DFT results

According to r2SCAN+rVV10 with HSE06 band edges, a SnSe₂/TiNBr heterobilayer has a barrier height for electrons going from the bottom layer to the top layer of 0.285 eV.
According to DD-RSH-CAM, vanadium on the tellurium site in Te₂SO₇ in Pmn2₁ has a donor ionization energy (+1/0) of 5.29 eV, an acceptor ionization energy (0/-1) of 2.03 eV and a transition level ε(0/-1) measured down from the CBM of 4.27 eV.
According to r2SCAN+rVV10, Pm-3m Ni3Si(100) on Fm-3m CaO(100) has a shortest film–substrate distance of 2.10 Å and an interfacial dipole of 3.32 eV.
At the r²SCAN level, intermetallic Fe₃Ir₂ in C2/m shows a modulus of rigidity (G) of 106 GPa, an elastic modulus of 274 GPa, a ν of 0.30, a density of 14.1 g/cm³, an inverse volume compressibility of 223 GPa and an elastic anisotropy (universal index) of 1.2.
At the r2SCAN+U level, the barium titanium oxide BaTi₆O₁₂ in C2/m shows a volume magnetization μ0M of 0.10 T.
According to r²SCAN, Ca3Pd2Ag7 in R-3m has a D(EF) of 0.42 per eV per atom.
According to r2SCAN+D3(BJ), a sheet of Na2HfI6 in R-3 (2 layers) has an energy of cleavage of 0.19 J/m^2.
At the HSE06 with spin–orbit coupling level, hole-type charge carriers in titanium tin oxide Ti₂SnO₆ in P3̄1m shows a largest ratio of power factor to scattering time at 300 K of 14 ×10¹⁰ W/(m K² s), a largest ratio of power factor to scattering time at 600 K of 34 ×10¹⁰ W/(m K² s) and a largest ratio of power factor to scattering time at 900 K of 49 ×10¹⁰ W/(m K² s).
According to r2SCAN+rVV10, vanadium(IV) sulfide (VS₂) in C2/m has a volume magnetization μ0M of 0.21 T and an electron spin polarisation at εF of 39 %.
According to r²SCAN, YOF in Pnma has an average self-force constant of Y of 257 N/m, an average self-force constant of O of 197 N/m and an average self-force constant of F of 83 N/m.
According to r²SCAN, the calcium nickel rhodium carbide CaNiRh₂C in P4/mmm has a Vzz(Ca) of -0.91 ×10²¹ V/m², a Ca-site field-gradient asymmetry parameter of 0.00, a Ca NQCC (absolute value) of 0.902 MHz, a highest Ca NQR frequency of 0.193 MHz, a Vzz(Ni) of 5.52 ×10²¹ V/m² and a Ni-site field-gradient asymmetry parameter of 0.00.
According to r²SCAN, Ti2RuPdSb2 in I-42d has a band-gap shift per unit pressure of 7.3 meV/GPa, a calculated bandgap volume deformation potential αV of -1.05 eV, a calculated volume deformation potential of the minimum direct band gap of -0.70 eV and an inverse volume compressibility of 145 GPa.
At the HSE06 level, SrZnNi2F8 in Cmmm shows a largest absolute integrated magnetization in any Ni atomic sphere of 1.76 μB.
According to r²SCAN, Be2GeSiN4 in I-4 (remark: signs depend on the cell's orientation) has a piezoelectric coefficient e14 of 0.09 C/m², a piezoelectric coefficient e15 of -0.05 C/m², a piezoelectric coefficient e31 of -0.05 C/m² and a piezoelectric coefficient e36 of 0.02 C/m².
According to r²SCAN, the lanthanum ruthenium iridium silicide LaRuIrSi₂ in I4̄m2 has a plasma frequency of 4.26 eV, a vF,rms of 5.13 ×10⁵ m/s, a product of electrical resistivity ρ and carrier mean free path λ of 15.6 ×10⁻¹⁶ Ω m², a lowest free-carrier plasma energy of 3.37 eV, a highest plasma frequency ωp in any direction of 5.62 eV and a ρ × λ (best axis) of 9.34 ×10⁻¹⁶ Ω m².
According to r²SCAN, the calcium nickel phosphide CaNi₄P₂ in P4₂/mnm has a C11 of 237 GPa, a C12 of 110 GPa, a C13 of 130 GPa, a C33 of 261 GPa, a C44 of 101 GPa and a C66 of 95.5 GPa.
According to r2SCAN+rVV10, amorphous Si₂₅.₉Mg₁₀.₉Ca₃.₆O₄₅.₈N₁₃.₇ (remark: a learned potential made the glass) has a density of 2.780 g/cm³, a Young's modulus E of 110 GPa, an average cation CN of 4.38, an avg. bond length of 1.881 Å and an energy of formation from the elements of -2.55 eV atom⁻¹.
According to optB88-vdW, a neutral tin vacancy (next to 6 Te) in Sn₂AsTe in P3̄m1 (36-atom supercell, referenced to the pure elements) (remark: doubtful: it includes the strain energy of another functional's geometry) has a formation energy of 0.43 eV.
According to r²SCAN, the lanthanum magnesium tantalum nitride LaMg₂TaN₄ in Pmn2₁ has a formation energy of -1.36 eV atom⁻¹.
At the DD-RSH-CAM level, Si vacancy in Ru3Al2Si3 in P-1 (site 2i at 0.27 0.03 0.52) shows a transition level ε(-3/-4) measured from the VBM of 0.03 eV and a transition level ε(-3/-4) measured down from the CBM of 0.39 eV.
At the r2SCAN+rVV10 level, the yttrium manganese telluride Y₃MnTe in P2₁/m shows an unsigned on-site spin magnetic moment (Mn, w/ SOC) of 3.53 μB.
According to r2SCAN+rVV10, the yttrium indium sulfide YInS₂ in R3m has a first-neighbor distance r(Y–S) of 2.72 Å and a first-neighbor distance r(In–S) of 3.11 Å.
At the HISS level, Sr2CN2F2 in P-3m1 (-1% uniaxial strain along [1-100]) shows a volume of 16.7 Å^3/atom.
According to r²SCAN, intermetallic MnFeAl₂ in Cmmm has a Vzz(Al) of -0.85 ×10²¹ V/m², an Al-site field-gradient asymmetry parameter of 0.06, an Al NQCC (absolute value) of 3.02 MHz and a highest Al NQR frequency of 0.904 MHz.